First-principles data

| Compound | Space group | Case | measured | Functional | Remark | Result |
|---|---|---|---|---|---|---|
| Si3C | P-4m2, No. 115 | T = 300 K | - | DFT-r2SCAN | metallic, and in good metals electrons carry most of the heat; the lattice part leaves out scattering by electrons, so may be too high | lattice thermal conductivity (kL) 89 W/(m K); isotope-pure lattice thermal conductivity (LTC) 94 W/(m K); phonon thermal conductivity for a grain size of 100 nm 34 W/(m K); thermal diffusivity α (lattice only) 44 mm²/s; constant-volume volumetric heat capacity ρc_v 2.01 MJ/(m³ K); mode-heat-capacity-weighted average anharmonic linewidth as a percentage of frequency 0.46 |
| Co2(OH)3Cl | C2/m | at 300 K | - | r2SCAN+U | - | a-axis lattice thermal conductivity 5.0 W/(m K); κL along b 4.0 W/(m K); κL along c 4.5 W/(m K) |
| Zr3Ni4Bi2Sb2 | I-42m, No. 121 | T = 300 K | - | DFT-r2SCAN | - | lattice thermal conductivity (kL) 6.2 W/(m K); isotope-pure lattice thermal conductivity (LTC) 6.3 W/(m K); phonon thermal conductivity for a grain size of 100 nm 3.4 W/(m K); thermal diffusivity α (lattice only) 3.3 mm²/s; constant-volume volumetric heat capacity ρc_v 1.88 MJ/(m³ K); mode-heat-capacity-weighted average anharmonic linewidth as a percentage of frequency 0.72 |
| Sc11Ge10 | I4/mmm | at 600 K | - | DFT-r2SCAN | metallic, and in good metals electrons carry most of the heat; the lattice part leaves out scattering by electrons, so may be too high | lattice thermal conductivity (kL) 1.2 W/(m K); isotope-pure lattice thermal conductivity (LTC) 1.2 W/(m K); phonon thermal conductivity for a grain size of 100 nm 1.1 W/(m K); thermal diffusivity α (lattice only) 0.58 mm²/s; constant-volume volumetric heat capacity ρc_v 2.12 MJ/(m³ K); mode-heat-capacity-weighted average anharmonic linewidth as a percentage of frequency 3.0 |
| Cs2Al2O(AsO4)2 | P-1 | at 300 K | - | DFT-r2SCAN | - | κL along c 0.80 W/(m K) |
| CuZnRhO4 | Imma, No. 74 | T = 600 K | - | DFT-r2SCAN | - | lattice thermal conductivity (kL) 10 W/(m K); isotope-pure lattice thermal conductivity (LTC) 10 W/(m K); phonon thermal conductivity for a grain size of 100 nm 5.9 W/(m K); thermal diffusivity α (lattice only) 2.8 mm²/s; constant-volume volumetric heat capacity ρc_v 3.64 MJ/(m³ K); mode-heat-capacity-weighted average anharmonic linewidth as a percentage of frequency 2.8 |
| CaGe4O9 | C2, No. 5 | T = 300 K | - | DFT-r2SCAN | - | a-axis lattice thermal conductivity 4.2 W/(m K); κL along b 3.1 W/(m K); κL along c 7.7 W/(m K) |
| Cu3TaTeSe2S | Cm, No. 8 | T = 600 K | - | DFT-r2SCAN | - | a-axis lattice thermal conductivity 2.0 W/(m K); κL along b 2.1 W/(m K); κL along c 2.0 W/(m K) |
| Y2VO4(PO4) | I-4m2, No. 119 | T = 600 K | - | DFT-r2SCAN | - | lattice thermal conductivity (kL) 4.5 W/(m K); isotope-pure lattice thermal conductivity (LTC) 4.5 W/(m K); phonon thermal conductivity for a grain size of 100 nm 3.7 W/(m K); thermal diffusivity α (lattice only) 1.6 mm²/s; constant-volume volumetric heat capacity ρc_v 2.90 MJ/(m³ K); mode-heat-capacity-weighted average anharmonic linewidth as a percentage of frequency 2.9 |
| CrO(OH) | Pmn21, No. 31 | T = 300 K | - | r2SCAN+U | - | lattice thermal conductivity (kL) 51 W/(m K); isotope-pure lattice thermal conductivity (LTC) 52 W/(m K); phonon thermal conductivity for a grain size of 100 nm 25 W/(m K); thermal diffusivity α (lattice only) 17 mm²/s; constant-volume volumetric heat capacity ρc_v 2.93 MJ/(m³ K); mode-heat-capacity-weighted average anharmonic linewidth as a percentage of frequency 0.45 |
| Al4SnS7 | Pmn21 | at 600 K | - | DFT-r2SCAN | - | lattice thermal conductivity (kL) 1.8 W/(m K); isotope-pure lattice thermal conductivity (LTC) 1.8 W/(m K); phonon thermal conductivity for a grain size of 100 nm 1.3 W/(m K); thermal diffusivity α (lattice only) 1.1 mm²/s; constant-volume volumetric heat capacity ρc_v 1.66 MJ/(m³ K); mode-heat-capacity-weighted average anharmonic linewidth as a percentage of frequency 2.9 |
| Ca2WN3 | P-1, No. 2 | T = 300 K | - | DFT-r2SCAN | - | lattice thermal conductivity (kL) 3.1 W/(m K); isotope-pure lattice thermal conductivity (LTC) 3.2 W/(m K); phonon thermal conductivity for a grain size of 100 nm 2.4 W/(m K); thermal diffusivity α (lattice only) 1.5 mm²/s; constant-volume volumetric heat capacity ρc_v 2.15 MJ/(m³ K); mode-heat-capacity-weighted average anharmonic linewidth as a percentage of frequency 3.3 |
| CoAl3O6 | R3 | at 600 K | - | r2SCAN+U | - | lattice thermal conductivity (kL) 15 W/(m K); isotope-pure lattice thermal conductivity (LTC) 15 W/(m K); phonon thermal conductivity for a grain size of 100 nm 11 W/(m K); thermal diffusivity α (lattice only) 3.4 mm²/s; constant-volume volumetric heat capacity ρc_v 4.29 MJ/(m³ K); mode-heat-capacity-weighted average anharmonic linewidth as a percentage of frequency 1.4 |
| TlBS2 | R-3m, No. 166 | T = 300 K | - | DFT-r2SCAN | - | a-axis lattice thermal conductivity 1.1 W/(m K); κL along b 1.1 W/(m K); κL along c 0.32 W/(m K) |
| Li2CeN2 | P-3m1, No. 164 | T = 300 K | - | DFT-r2SCAN | - | a-axis lattice thermal conductivity 8.5 W/(m K); κL along b 8.5 W/(m K); κL along c 5.7 W/(m K) |
| LiAg3O2 | Ibam, No. 72 | T = 300 K | - | DFT-r2SCAN | - | lattice thermal conductivity (kL) 2.5 W/(m K); isotope-pure lattice thermal conductivity (LTC) 2.5 W/(m K); phonon thermal conductivity for a grain size of 100 nm 2.2 W/(m K); thermal diffusivity α (lattice only) 0.98 mm²/s; constant-volume volumetric heat capacity ρc_v 2.56 MJ/(m³ K); mode-heat-capacity-weighted average anharmonic linewidth as a percentage of frequency 3.9 |
| BaLa2Se4 | Pnma, No. 62 | T = 600 K | - | r2SCAN+rVV10 | - | lattice thermal conductivity (kL) 0.80 W/(m K); isotope-pure lattice thermal conductivity (LTC) 0.81 W/(m K); phonon thermal conductivity for a grain size of 100 nm 0.73 W/(m K); thermal diffusivity α (lattice only) 0.60 mm²/s; constant-volume volumetric heat capacity ρc_v 1.33 MJ/(m³ K); mode-heat-capacity-weighted average anharmonic linewidth as a percentage of frequency 3.5 |
| NaNd(SO4)2 | P-1, No. 2 | T = 300 K | - | DFT-r2SCAN | - | lattice thermal conductivity (kL) 1.6 W/(m K); isotope-pure lattice thermal conductivity (LTC) 1.6 W/(m K); phonon thermal conductivity for a grain size of 100 nm 1.3 W/(m K); thermal diffusivity α (lattice only) 0.72 mm²/s; constant-volume volumetric heat capacity ρc_v 2.16 MJ/(m³ K) |
| TiO2-II | - | T = 600 K | - | DFT-r2SCAN | - | lattice thermal conductivity (kL) 4.1 W/(m K); isotope-pure lattice thermal conductivity (LTC) 4.1 W/(m K); phonon thermal conductivity for a grain size of 100 nm 3.6 W/(m K); thermal diffusivity α (lattice only) 1.1 mm²/s; constant-volume volumetric heat capacity ρc_v 3.72 MJ/(m³ K); mode-heat-capacity-weighted average anharmonic linewidth as a percentage of frequency 6.5 |
| GeAs2O7 | P-1, No. 2 | T = 300 K | - | DFT-r2SCAN | - | lattice thermal conductivity (kL) 7.0 W/(m K); isotope-pure lattice thermal conductivity (LTC) 7.0 W/(m K); phonon thermal conductivity for a grain size of 100 nm 4.8 W/(m K); thermal diffusivity α (lattice only) 3.2 mm²/s; constant-volume volumetric heat capacity ρc_v 2.20 MJ/(m³ K); mode-heat-capacity-weighted average anharmonic linewidth as a percentage of frequency 1.5 |
| beta-Ca3N2 | - | T = 600 K | - | DFT-r2SCAN | - | lattice thermal conductivity (kL) 3.8 W/(m K); isotope-pure lattice thermal conductivity (LTC) 3.8 W/(m K); phonon thermal conductivity for a grain size of 100 nm 3.1 W/(m K); thermal diffusivity α (lattice only) 1.7 mm²/s; constant-volume volumetric heat capacity ρc_v 2.20 MJ/(m³ K); mode-heat-capacity-weighted average anharmonic linewidth as a percentage of frequency 4.4 |
| Ba2Cu2AlF12 | P-1 | at 300 K | - | DFT-r2SCAN | - | lattice thermal conductivity (kL) 1.8 W/(m K); isotope-pure lattice thermal conductivity (LTC) 1.8 W/(m K); phonon thermal conductivity for a grain size of 100 nm 1.5 W/(m K); thermal diffusivity α (lattice only) 0.67 mm²/s; constant-volume volumetric heat capacity ρc_v 2.71 MJ/(m³ K); mode-heat-capacity-weighted average anharmonic linewidth as a percentage of frequency 3.6 |
| YScO3 | P63cm, No. 185 | T = 300 K | YScO3 (cubic sesquioxide, Ia-3): thermal conductivity = 4.1 W/(m K) (single crystal, undoped) | DFT-r2SCAN | - | a-axis lattice thermal conductivity 12 W/(m K); κL along b 12 W/(m K); κL along c 11 W/(m K) |
| Ce3AgSiS7 | P63 | at 300 K | - | DFT-r2SCAN | - | a-axis lattice thermal conductivity 1.4 W/(m K); κL along b 1.4 W/(m K); κL along c 2.8 W/(m K) |